Computed values

Crystal, Space group, Theory, Result
Ge₃SnTe₄, "P4/mmm, no. 123", PBE, unit cell volume 229.3 Å³; number of formula units Z 1
NiB₈, "Imma, no. 74", r2SCAN, unit cell volume (Z = 4) 267.8 Å³
In₆Ga₈Sn, "R3̄, no. 148", r2SCAN, "unit cell volume (hexagonal axes, Z = 3) 1063 Å³"
Au, Im-3m, r2SCAN, unit cell volume 35.24 Å³; number of atoms in the cell 2
MgCr2O4, Fd-3m, PBE+D3, unit cell volume (56 atoms) 579.0 Å³
W₂MoAl, "Ama2, no. 40", AM05, unit cell volume 241.0 Å³; number of formula units Z 4
HgZn₂SSe₂, "Imm2, no. 44", Stillinger-Weber (force field), unit cell volume (Z = 2) 282.5 Å³; volume per atom 23.54 Å³
Cs, "P6₃/mmc, no. 194", PET-OMat-S (machine-learned potential), unit cell volume (2 atoms) 232.5 Å³
YScO3, Imma, r2SCAN, unit cell volume (20 atoms) 250.1 Å³
Ca₃PClI₂, "P4/mmm, no. 123", WC, unit cell volume 212.5 Å³; number of atoms in the cell 7; volume per atom 30.36 Å³
La4Co3Zn, Pmm2, PBEsol, unit cell volume (8 atoms) 177.3 Å³
NbNi₆Te₂, "I4̄m2, no. 119", r2SCAN, unit cell volume (Z = 2) 281.9 Å³; volume per atom 15.66 Å³
RhSnS, "P2₁/c, no. 14", LDA, unit cell volume 215.3 Å³; number of atoms in the cell 12
SrHg₂O₃, "Immm, no. 71", r2SCAN, unit cell volume (12 atoms) 190.5 Å³
ordered BiOBr₀.₅Cl₀.₅, "Imma, no. 74", PBE+D3(BJ), unit cell volume (24 atoms) 476.9 Å³; volume per atom 19.87 Å³
SrGa₂Te₄, "I4̄, no. 82", r²SCAN+rVV10, unit cell volume (14 atoms) 476.0 Å³
Sc₄IrPd₃, "P4/mmm, no. 123", r²SCAN+SOC, unit cell volume 140.1 Å³; number of atoms in the cell 8
Li2Sr2BrCl5, P1, HSE06, unit cell volume 267.4 Å³; number of atoms in the cell 10; volume per atom 26.74 Å³
Sr₂Ir, "Fm3̄m, no. 225", r2SCAN, unit cell volume 375.2 Å³; number of formula units Z 4
ZrMoGe₂, "R3̄m, no. 166", PET-OMAD-S (machine-learned potential), unit cell volume (hexagonal axes) 214.6 Å³; number of atoms in the cell 12
Re₂SSeTe₂, "P3m1, no. 156", rev-vdW-DF2, unit cell volume 128.1 Å³; number of formula units Z 1
CaLaPdCu, "Amm2, no. 38", SevenNet-0 (machine-learned potential), unit cell volume 196.4 Å³; number of atoms in the cell 8
HfOS, P213, MACE-MPA-0+D3(BJ) (machine-learned potential), unit cell volume (Z = 4) 179.1 Å³; volume per atom 14.93 Å³
EuZnGeS4, Fddd, r2SCAN, unit cell volume 5114 Å³; number of atoms in the cell 224
Sc₂InCl₅F₂, "C2/m, no. 12", r²SCAN+rVV10, unit cell volume 937.6 Å³; number of atoms in the cell 40
Y₆Mg₅Sn, "Cmmm, no. 65", r2SCAN, unit cell volume 652.8 Å³; number of atoms in the cell 24
rock-salt MgS, Fm-3m, LAK, unit cell volume (Z = 4) 141.2 Å³
Cs₂PbCl₃I, "I4mm, no. 107", PBEsol, unit cell volume (Z = 2) 570.5 Å³
W₆PtNi, "P4/mmm, no. 123", PBEsol, unit cell volume 119.4 Å³; number of formula units Z 1
Cs₃Rb, "Fm3̄m, no. 225", CHGNet 0.3.0 (machine-learned potential), unit cell volume 1696 Å³; number of formula units Z 4; volume per atom 106.0 Å³
WCl6, R-3, vdW-DF2, unit cell volume (hexagonal axes) 578.8 Å³; number of atoms in the cell 21
FrAt, "Pm3̄m, no. 221", optB88-vdW, unit cell volume (2 atoms) 105.6 Å³